Simulation summary

formula, space group, functional, result
PtTl2Br2Cl2, Pmm2, r2SCAN+rVV10, electron mass (along b) 0.51 m_e; electron mass (along c) 0.51 m_e; electron mass (along a) 2.4 m_e
Ga2Rh5Ti, I4/mmm, DFT-r2SCAN, shear modulus 107 GPa; Young's modulus 279 GPa; Poisson ratio 0.30; density 10.6 g/cm³; hydrostatic bulk modulus 230 GPa; universal anisotropy index 0.69